Q: What does HSE06 + spin-orbit coupling give for p-type conduction in BaCl2·2H2O (P2_1/c, monoclinic) (remark: The holes are so heavy that they may hop rather than move in bands, which the calculation assumes)?
A: The Seebeck coefficient (1e+18 cm⁻³ doping, 600 K) is 772 uV/K, the Seebeck coefficient (1e+19 cm⁻³ doping, 600 K) is 573 uV/K, the Seebeck coefficient (1e+20 cm⁻³ doping, 600 K) is 376 uV/K and the Seebeck coefficient (1e+21 cm⁻³ doping, 600 K) is 186 uV/K.

Task: estimate the HSE06 + spin-orbit coupling result for p-type conduction in Ba1 F1 Sc1 Se2 (P4/mmm, tetragonal).
Answer: Seebeck coefficient (1e+18 cm⁻³ doping, 600 K) 512 uV/K, Seebeck coefficient (1e+19 cm⁻³ doping, 600 K) 317 uV/K, Seebeck coefficient (1e+20 cm⁻³ doping, 600 K) 150 uV/K and Seebeck coefficient (1e+21 cm⁻³ doping, 600 K) 83 uV/K

Task: estimate the r²SCAN + spin-orbit coupling result for holes in Mg5CdS6 (C2/m).
Answer: Seebeck coefficient (1e+18 cm⁻³ doping, 600 K) 640 uV/K, Seebeck coefficient (1e+19 cm⁻³ doping, 600 K) 444 uV/K, Seebeck coefficient (1e+20 cm⁻³ doping, 600 K) 266 uV/K and Seebeck coefficient (1e+21 cm⁻³ doping, 600 K) 148 uV/K

Q: What does HSE06 + spin-orbit coupling give for electrons in the conduction band of S2 Se1 Zn3 (Cc, monoclinic)?
A: The Seebeck coefficient (1e+18 cm⁻³ doping, 600 K) is -364 uV/K, the Seebeck coefficient (1e+19 cm⁻³ doping, 600 K) is -178 uV/K and the Seebeck coefficient (1e+20 cm⁻³ doping, 600 K) is -54 uV/K.